DFT results

Compound  Space group  Theory  Result
Mn2Ta  #139  HSE12+SOC  cell volume 79.53 Å³; number of formula units Z 2
KN3  #123  MS0  unit-cell volume (4 atoms) 69.83 Å³; volume per atom 17.46 Å³
In4GeTe7  #164  r²SCAN+rVV10  unit-cell volume (Z = 1) 367.3 Å³
Sn5Co3Li4O16  #8  PBE+U  volume of the conventional unit cell 645.1 Å³; number of atoms in the cell 56
TiSe2  #186  r²SCAN+rVV10  unit cell volume (Z = 2) 134.7 Å³
M'-type TaYO4  -  PBEsol  unit cell volume (12 atoms) 145.3 Å³; volume per atom 12.11 Å³
GaAl3P4  #215  PET-MAD-S 1.6 (machine-learned potential)  volume of the conventional unit cell 163.6 Å³; number of atoms in the cell 8
CoP2  #205  SCAN  volume of the unit cell 156.6 Å³; number of atoms in the cell 12
LuRhC2  Amm2  r²SCAN+rVV10  unit cell volume 100.3 Å³; number of formula units Z 2; volume per atom 12.54 Å³
chalcopyrite ZnSnP2  I-42d  LAK  volume of the unit cell 377.4 Å³; number of formula units Z 4
AlB2-type TiB2  P6/mmm  PBEsol  unit cell volume (3 atoms) 25.12 Å³; volume per atom 8.373 Å³
CdMgTe2  #26  r²SCAN+D4  volume of the conventional unit cell 273.0 Å³; number of atoms in the cell 8
Ga2Ni5La  #71  r2SCAN  cell volume (16 atoms) 233.0 Å³
Cu2TiCaGe  #119  optB88-vdW  unit cell volume (10 atoms) 180.7 Å³
face-centered cubic Ru  -  PBE  cell volume V 55.41 Å³; number of atoms in the cell 4
NbLiO2  #194  r2SCAN  conventional cell volume 76.02 Å³; number of formula units Z 2; volume per atom 9.502 Å³